orthorhombic CoPt3 in #59 by DFT-PBEsol -> conventional cell volume 112.8 Å³, number of formula units Z 2
monoclinic Hf4Se5S3 in #6 by PET-MAD-S 1.6+D3(BJ) (machine-learned potential) -> unit-cell volume 292.3 Å³, number of atoms in the cell 12
orthorhombic Zn4S3Se in #38 by DFT (LDA) -> cell volume V (16 atoms) 311.3 Å³, volume per atom 19.46 Å³
monoclinic Sr2CaIn3Bi6 in #12 by SOGGA11 -> volume of the conventional unit cell (24 atoms) 754.0 Å³
Ta5NbIr4Pt2Al4Sb2 in C222 by DFT (r2SCAN) -> unit cell volume 674.3 Å³, number of atoms in the cell 36
cubic TmRh3C in #221 by DFT (r2SCAN) -> unit-cell volume (Z = 1) 70.00 Å³
SiGe7 in P-43m by DFT-PBEsol -> unit cell volume 180.6 Å³, number of atoms in the cell 8
W2MoSe9 in Cmmm by PET-MAD-S 1.6 (machine-learned potential) -> unit-cell volume 756.4 Å³, number of formula units Z 2, volume per atom 31.51 Å³
trigonal Ga3Y4BN8 in #156 by DFT (r2SCAN) -> conventional cell volume (Z = 1) 228.0 Å³, volume per atom 14.25 Å³
orthorhombic LaYNiGa2 in #63 by DFT (r2SCAN) -> unit cell volume (Z = 4) 431.6 Å³, volume per atom 21.58 Å³
trigonal RbMoSeO6 in #149 by DFT (r2SCAN) -> unit cell volume 142.3 Å³, number of formula units Z 1, volume per atom 15.82 Å³
cubic Ge in #206 by DFT-PBE -> volume of the unit cell 362.0 Å³, number of atoms in the cell 16